According to r2SCAN meta-GGA, TaHf<sub>2</sub>S<sub>2</sub>Se<sub>4</sub> (space group P3m1) has a mean density of states in a window of roughly ±0.2 eV centred on E<sub>F</sub> of 0.264 states/eV per atom.
At the HSEsol level, Hf<sub>3</sub>B<sub>4</sub> (space group Immm) (at 15 gigapascals) shows a mean density of states in a window of roughly ±0.2 eV centred on E<sub>F</sub> of 0.218 states/eV per atom.
At the DFT (PBEsol) level, TiMoCo (space group Imm2) shows a mean density of states in a window of roughly ±0.2 eV centred on E<sub>F</sub> of 1.109 states/eV per atom, a mean Fermi velocity ⟨v<sub>F</sub>⟩ of 2.398 10⁵ m/s, an arithmetic mean of the Voigt and Reuss shear moduli of 63.78 GPa, an isotropic Young's modulus in the Voigt–Reuss–Hill (VRH) scheme of 174.1 GPa, a Voigt-Reuss-Hill Poisson ratio ν<sub>VRH</sub> of 0.365 and a longitudinal sound speed in the polycrystalline material of 6.029 km s⁻¹.
According to MS2, ScNiGa<sub>5</sub> (space group P4/mmm) has a mean density of states in a window of roughly ±0.2 eV centred on E<sub>F</sub> of 0.355 states/eV per atom.